Calculated properties

* ZrGe<sub>2</sub>O<sub>6</sub> (space group P-31m), at 300 K: r2SCAN meta-GGA median free path (heat carriers) 54 nm, median speed (heat carriers) 4.2 km/s, median lifetime (heat carriers) 11 ps
* PtF<sub>4</sub> (space group I4<sub>1</sub>md), +0.75% uniaxial strain along [110]: HSE06 hybrid DFT (remark: doubtful: the cell may not be fully relaxed) electron effective mass 6.73 electron masses
* NaBaScCl<sub>6</sub> (space group P-31c): r2SCAN+rVV10 electrons per atom (filled shells, Ba 5p) 6.0, band centre from the valence band top (filled shells, Ba 5p) -10.42 eV, electrons per atom (filled shells, Sc 3d) 1.5, electrons per atom (filled shells, Cl 3p) 5.6, band centre from the valence band top (filled shells, Cl 3p) -1.06 eV
* Rb<sub>2</sub>B<sub>2</sub>S<sub>5</sub> (space group Pnma): r2SCAN with spin–orbit coupling valence spin splitting 0.00 meV, valence spin splitting coefficient α 0.00 eV Å, conduction spin splitting 0.00 meV, conduction spin splitting coefficient α 0.00 eV Å
* Th3P4-type La<sub>3</sub>Te<sub>4</sub>: r2SCAN+rVV10 mean Bader basin volume (La) 23.4 Å³, mean Bader basin volume (Te) 38.7 Å³
* CaCu3O4 (space group Pm-3n): r2SCAN meta-GGA mean Bader charge (Ca) 1.57 e, mean Bader charge (Cu) 1.03 e, mean Bader charge (O) -1.17 e
* AgAuF6 (space group R-3): r2SCAN meta-GGA isochoric specific heat at 298 K 0.412 J/(g K)
* non-crystalline arsenic-sulfur (43 at.% As and 57 at.% S): r2SCAN+rVV10 (remark: a learned potential made the glass) density 3.121 g/cm³, Young's modulus 14.521 GPa, mean coordination 2.427, mean bond length 2.294 Å, formation energy -0.064 eV/atom